[DFT-r2SCAN] orthorhombic GaNi2Y (Pmma, no. 51): reflectance at a wavelength of 450 nm = 52 %, reflectance at a wavelength of 550 nm = 55 %, reflectance at a wavelength of 633 nm = 60 %, reflectance at a wavelength of 650 nm = 62 %
[DFT-r2SCAN] trigonal In2Ag2MgLa (P-3m1, no. 164): reflectance at a wavelength of 450 nm = 50 %, reflectance at a wavelength of 550 nm = 51 %, reflectance at a wavelength of 633 nm = 49 %, reflectance at a wavelength of 650 nm = 49 %
[DFT-r2SCAN] tetragonal Co2TmSi2 (I4/mmm, no. 139): reflectance at a wavelength of 450 nm = 40 %, reflectance at a wavelength of 550 nm = 43 %, reflectance at a wavelength of 633 nm = 51 %, reflectance at a wavelength of 650 nm = 52 %
[DFT-r2SCAN] Sr2IrN2 (I4/mmm): reflectance at a wavelength of 450 nm = 41 %, reflectance at a wavelength of 550 nm = 27 %, reflectance at a wavelength of 633 nm = 24 %, reflectance at a wavelength of 650 nm = 24 %
[DFT-r2SCAN] monoclinic RuMg2Ge2 (C2/m, no. 12): reflectance at a wavelength of 450 nm = 46 %, reflectance at a wavelength of 550 nm = 46 %, reflectance at a wavelength of 633 nm = 47 %, reflectance at a wavelength of 650 nm = 48 %
[DFT-r2SCAN] tetragonal AuFeY2 (P4/mmm, no. 123): reflectance at a wavelength of 450 nm = 37 %, reflectance at a wavelength of 550 nm = 43 %, reflectance at a wavelength of 633 nm = 50 %, reflectance at a wavelength of 650 nm = 53 %
[DFT-r2SCAN] orthorhombic Mg4La3Si4 (Immm, no. 71): reflectance at a wavelength of 450 nm = 49 %, reflectance at a wavelength of 550 nm = 46 %, reflectance at a wavelength of 633 nm = 43 %, reflectance at a wavelength of 650 nm = 43 %
[DFT-r2SCAN] orthorhombic SnGaNb6 (Amm2, no. 38): reflectance at a wavelength of 450 nm = 51 %, reflectance at a wavelength of 550 nm = 55 %, reflectance at a wavelength of 633 nm = 58 %, reflectance at a wavelength of 650 nm = 59 %
[DFT-r2SCAN] orthorhombic Au4Y3Ge2Si2 (Immm, no. 71): reflectance at a wavelength of 450 nm = 49 %, reflectance at a wavelength of 550 nm = 50 %, reflectance at a wavelength of 633 nm = 50 %, reflectance at a wavelength of 650 nm = 49 %
[DFT-r2SCAN] orthorhombic BiHf (Cmcm, no. 63): reflectance at a wavelength of 450 nm = 47 %, reflectance at a wavelength of 550 nm = 50 %, reflectance at a wavelength of 633 nm = 52 %, reflectance at a wavelength of 650 nm = 52 %
[DFT-r2SCAN] Ba2Pd5In4 (Fmmm): reflectance at a wavelength of 450 nm = 42 %, reflectance at a wavelength of 550 nm = 56 %, reflectance at a wavelength of 633 nm = 62 %, reflectance at a wavelength of 650 nm = 62 %
[DFT-r2SCAN] tetragonal ZnYCa2 (P4mm, no. 99): reflectance at a wavelength of 450 nm = 51 %, reflectance at a wavelength of 550 nm = 60 %, reflectance at a wavelength of 633 nm = 68 %, reflectance at a wavelength of 650 nm = 68 %
[DFT-r2SCAN] orthorhombic Al2Ga3Sr3 (Cmcm, no. 63): reflectance at a wavelength of 450 nm = 60 %, reflectance at a wavelength of 550 nm = 55 %, reflectance at a wavelength of 633 nm = 54 %, reflectance at a wavelength of 650 nm = 54 %
[DFT-r2SCAN] hexagonal Sn3PdNi2Sc3 (P-62m, no. 189): reflectance at a wavelength of 450 nm = 50 %, reflectance at a wavelength of 550 nm = 52 %, reflectance at a wavelength of 633 nm = 52 %, reflectance at a wavelength of 650 nm = 52 %
[r2SCAN+rVV10] Cs3Ag2PdCl9 (P-3m1): reflectance at a wavelength of 450 nm = 10 %, reflectance at a wavelength of 550 nm = 27 %, reflectance at a wavelength of 633 nm = 36 %, reflectance at a wavelength of 650 nm = 37 %
[DFT-r2SCAN] trigonal IrRhFe (P3m1, no. 156): reflectance at a wavelength of 450 nm = 69 %, reflectance at a wavelength of 550 nm = 70 %, reflectance at a wavelength of 633 nm = 72 %, reflectance at a wavelength of 650 nm = 72 %
[DFT-r2SCAN] orthorhombic Ga3La7N2 (Cmmm, no. 65): reflectance at a wavelength of 450 nm = 50 %, reflectance at a wavelength of 550 nm = 56 %, reflectance at a wavelength of 633 nm = 58 %, reflectance at a wavelength of 650 nm = 58 %
[DFT-r2SCAN] hexagonal CrTa3B8 (P6/mmm, no. 191): reflectance at a wavelength of 450 nm = 56 %, reflectance at a wavelength of 550 nm = 63 %, reflectance at a wavelength of 633 nm = 67 %, reflectance at a wavelength of 650 nm = 68 %
[DFT-r2SCAN] Fe2Co5Ir (I4/mmm): reflectance at a wavelength of 450 nm = 54 %, reflectance at a wavelength of 550 nm = 55 %, reflectance at a wavelength of 633 nm = 58 %, reflectance at a wavelength of 650 nm = 59 %
[DFT-r2SCAN] orthorhombic Al4AuPtCa2 (Amm2, no. 38): reflectance at a wavelength of 450 nm = 49 %, reflectance at a wavelength of 550 nm = 48 %, reflectance at a wavelength of 633 nm = 47 %, reflectance at a wavelength of 650 nm = 49 %
[DFT-r2SCAN] orthorhombic Zn2CuMg2 (Pmmn, no. 59): reflectance at a wavelength of 450 nm = 76 %, reflectance at a wavelength of 550 nm = 74 %, reflectance at a wavelength of 633 nm = 72 %, reflectance at a wavelength of 650 nm = 71 %
[DFT-r2SCAN] tetragonal IrZrSr2O6 (I4/m, no. 87): reflectance at a wavelength of 450 nm = 17 %, reflectance at a wavelength of 550 nm = 15 %, reflectance at a wavelength of 633 nm = 12 %, reflectance at a wavelength of 650 nm = 12 %
[DFT-r2SCAN] tetragonal Al6AuLa (P4/mmm, no. 123): reflectance at a wavelength of 450 nm = 58 %, reflectance at a wavelength of 550 nm = 56 %, reflectance at a wavelength of 633 nm = 55 %, reflectance at a wavelength of 650 nm = 55 %
[DFT-r2SCAN] orthorhombic AlZnSc (Immm, no. 71): reflectance at a wavelength of 450 nm = 38 %, reflectance at a wavelength of 550 nm = 46 %, reflectance at a wavelength of 633 nm = 51 %, reflectance at a wavelength of 650 nm = 52 %
[DFT-r2SCAN] La2AuIn7 (P4mm): reflectance at a wavelength of 450 nm = 62 %, reflectance at a wavelength of 550 nm = 62 %, reflectance at a wavelength of 633 nm = 62 %, reflectance at a wavelength of 650 nm = 62 %
[DFT-r2SCAN] Ta3Ga2 (P4/mbm): reflectance at a wavelength of 450 nm = 46 %, reflectance at a wavelength of 550 nm = 47 %, reflectance at a wavelength of 633 nm = 50 %, reflectance at a wavelength of 650 nm = 50 %
[r2SCAN+rVV10] tetragonal ScCa4Te5 (I4/mmm, no. 139): reflectance at a wavelength of 450 nm = 28 %, reflectance at a wavelength of 550 nm = 22 %, reflectance at a wavelength of 633 nm = 19 %, reflectance at a wavelength of 650 nm = 18 %
[r2SCAN+rVV10] rhombohedral Sn3MgSe4 (R-3m, no. 166): reflectance at a wavelength of 450 nm = 59 %, reflectance at a wavelength of 550 nm = 58 %, reflectance at a wavelength of 633 nm = 52 %, reflectance at a wavelength of 650 nm = 52 %
[DFT-r2SCAN] Pt2Ag3Au4 (C2/m): reflectance at a wavelength of 450 nm = 54 %, reflectance at a wavelength of 550 nm = 59 %, reflectance at a wavelength of 633 nm = 63 %, reflectance at a wavelength of 650 nm = 64 %
[DFT-r2SCAN] BaIn4Sn2 (Cmmm): reflectance at a wavelength of 450 nm = 65 %, reflectance at a wavelength of 550 nm = 70 %, reflectance at a wavelength of 633 nm = 70 %, reflectance at a wavelength of 650 nm = 70 %
[DFT-r2SCAN] rhombohedral Al6Cu2NiCa3 (R-3m, no. 166): reflectance at a wavelength of 450 nm = 54 %, reflectance at a wavelength of 550 nm = 58 %, reflectance at a wavelength of 633 nm = 65 %, reflectance at a wavelength of 650 nm = 66 %
[DFT-r2SCAN] Co5Zn3 (Cmmm): reflectance at a wavelength of 450 nm = 57 %, reflectance at a wavelength of 550 nm = 62 %, reflectance at a wavelength of 633 nm = 65 %, reflectance at a wavelength of 650 nm = 65 %